formula	space group	case	theory	remark	result
double perovskite Ba2NiMoO6	Fm-3m	-	r2SCAN+U	-	heat of formation -2.49 eV/atom
triclinic InZn<sub>3</sub>CuS<sub>5</sub>	P1	substitutional tin impurity at the indium site (SnIn), 1a position with (x, y, z) = (1.0, 0.6, 0.2)	HSE06	further charges may be stable	(-/+) thermodynamic transition level above the valence band edge 1.58 eV; (-/+) thermodynamic transition level below the conduction band edge 0.60 eV
Sr2Sb2O2Se3	C2/m	electrons	HSE06 with spin–orbit coupling	-	S at carrier concentration 1e+18 cm⁻³ and T = 300 K -471 μV K⁻¹; S at carrier concentration 1e+19 cm⁻³ and T = 300 K -281 μV K⁻¹; S at carrier concentration 1e+20 cm⁻³ and T = 300 K -126 μV K⁻¹; S at carrier concentration 1e+21 cm⁻³ and T = 300 K -35 μV K⁻¹
orthorhombic FeGdON	Pca2<sub>1</sub>	-	r2SCAN	-	ΔE<sub>hull</sub> 93 meV per atom; cohesion energy 5.90 eV/atom; crystal density 6.89 g/cc
melt-quenched amorphous 86.4SiO<sub>2</sub>·13.6Ga<sub>2</sub>O<sub>3</sub>	-	-	r2SCAN+rVV10	a learned potential made the glass	amorphous limit of thermal conductivity (Cahill–Pohl) at room temperature 0.96 W/(m K); high-T Cahill-Watson-Pohl minimum thermal conductivity 1.1 W/(m K); longitudinal sound velocity 5.24 km/s; shear wave velocity 3.12 km/s
trigonal Nb<sub>3</sub>Te<sub>4</sub>Se<sub>2</sub>	P3m1	-	r2SCAN+rVV10	-	DOS at the Fermi level 0.40 per eV per atom
Sc2FeRh5B2	P4/mbm	-	r2SCAN	-	incompressibility 213 GPa
Pt3Se4Te2	P3m1	-0.8% uniaxial strain along [11-20]	HSE06+D3(BJ)	-	atomic volume 20.2 Å3/atom
monoclinic CrAgBaSe<sub>3</sub>	P2<sub>1</sub>/m	T = 300 K	r2SCAN	-	median free path of the heat carriers 30 nm; median group velocity of heat-carrying phonons 2.0 km/s; median τ of heat-carrying phonons 14 ps
triclinic Rb<sub>2</sub>W<sub>2</sub>O<sub>3</sub>(O<sub>2</sub>)<sub>4</sub>·3H<sub>2</sub>O	P-1	-	r2SCAN shifted to the HSE06 gap	-	principal refractive index at 589 nm (30° from b) 1.72; principal refractive index at 589 nm (axis inclined 49° to c) 1.76; principal refractive index at 589 nm (axis inclined 41° to c) 1.78
rhombohedral NiPbF<sub>6</sub>	R-3	-	r2SCAN+U	-	shortest Ni–F bond length 1.99 angstrom; shortest Pb–F bond length 2.08 angstrom
tetragonal Pt<sub>5</sub>YGe	P4/mmm	-	r2SCAN	-	reflectance at 450 nm 62 %; reflectance at 550 nm 58 %; reflectance at 633 nm 57 %; reflectance at 650 nm 57 %
In0.4375Ga0.5625P/In0.5625Ga0.4375As0.125P0.875 on GaAs(001)	-	-	HSE06 with spin–orbit coupling	-	conduction band offset E<sub>c</sub>(In<sub>0.5625</sub>Ga<sub>0.4375</sub>As<sub>0.125</sub>P<sub>0.875</sub>) − E<sub>c</sub>(In<sub>0.4375</sub>Ga<sub>0.5625</sub>P) -0.143 eV; valence band offset E<sub>v</sub>(In<sub>0.4375</sub>Ga<sub>0.5625</sub>P) − E<sub>v</sub>(In<sub>0.5625</sub>Ga<sub>0.4375</sub>As<sub>0.125</sub>P<sub>0.875</sub>) -0.137 eV; theoretical E<sub>g</sub>(In<sub>0.4375</sub>Ga<sub>0.5625</sub>P) 1.955 eV; theoretical E<sub>g</sub>(In<sub>0.5625</sub>Ga<sub>0.4375</sub>As<sub>0.125</sub>P<sub>0.875</sub>) 1.674 eV
trigonal Be<sub>2</sub>MgN<sub>2</sub>	P-3m1	-	r2SCAN	-	∂E<sub>g</sub>/∂p 16.0 meV/GPa; theoretical band-gap deformation potential dE_g/d ln V -3.17 eV; theoretical hydrostatic deformation potential of the lowest direct gap (dE/d ln V) -11.7 eV; bulk modulus (K) 198 GPa
Cs3TbF6	Fm-3m	holes	r2SCAN with spin–orbit coupling	-	S at carrier concentration 1e+18 cm⁻³ and T = 300 K 730 μV K⁻¹; S at carrier concentration 1e+19 cm⁻³ and T = 300 K 532 μV K⁻¹; S at carrier concentration 1e+20 cm⁻³ and T = 300 K 335 μV K⁻¹; S at carrier concentration 1e+21 cm⁻³ and T = 300 K 156 μV K⁻¹
(331) cubic Ru<sub>2</sub>NbSc surface	Fm-3m	-	r2SCAN	-	work function Φ 3.87 eV
orthorhombic PtRhSr	Imma	-	r2SCAN	-	principal EFG component V<sub>zz</sub> at the Sr site -0.23 ×10²¹ V/m²; Sr quadrupolar asymmetry parameter η<sub>Q</sub> 0.58; magnitude of e²qQ/h at the Sr site 1.72 MHz; highest ν<sub>NQR</sub>(Sr) 0.279 MHz; principal EFG component V<sub>zz</sub> at the Rh site -5.20 ×10²¹ V/m²; Rh quadrupolar asymmetry parameter η<sub>Q</sub> 0.22
Pd2TeSeS2	No. 4	superlattice period 2 + 2	PBEsol	-	atomic volume 21.7 Å3/atom
monoclinic Mg<sub>2</sub>Ra<sub>3</sub>Sb<sub>4</sub>	C2/m	-	r2SCAN+rVV10	-	DOS at the Fermi level (SOC included) 0.08 per eV per atom
YScCF2	P3m1	-	r2SCAN	-	optical permittivity ε<sub>opt</sub> 6.43; ionic contribution to the dielectric constant 20.7; optical index n 2.54; birefringence magnitude 0.735; optical reflectivity at photon energies below E<sub>g</sub> 0.189; α<sub>el</sub> 10.2 Å³ per formula unit
M-Ta<sub>3</sub>LiO<sub>8</sub>	-	interstitial hydrogen atom (H<sub>i</sub>)	DD-RSH-CAM	-	zero-phonon energy for hole capture at a centre of charge 0 5.51 eV; reorganisation energy λ for hole capture by a centre of charge 0 0.67 eV; average phonon energy ⟨ħω⟩ for hole trapping at a defect of charge 0 99 meV; lower bound on the Huang–Rhys factor S for hole capture in charge state 0 6.7; classical NMP hole-capture barrier (initial charge state 0) 8.83 eV; E<sub>em</sub> (radiative h⁺ capture, initial charge 0) 4.85 eV
orthorhombic CdBiSe<sub>2</sub>Br	Pnma	T = 300 K	r2SCAN+rVV10	-	phonon frequency below which 50% of the heat is carried 26 cm^-1; phonon frequency below which 90% of the heat is carried 92 cm^-1
Nb<sub>5</sub>B<sub>6</sub>(010) [Cmmm] on a GeO<sub>2</sub>(100) [P4<sub>2</sub>/mnm] substrate	-	-	r2SCAN+rVV10	this method failed a lab check: work of separation	ideal work of separation 3.57 J/m2
Na5Hf2F13	C2/m	interstitial F	r2SCAN with HSE06 band edges	further charges may be stable	(-/0) thermodynamic transition level above the valence band edge 3.52 eV; (-/0) thermodynamic transition level below the conduction band edge 5.51 eV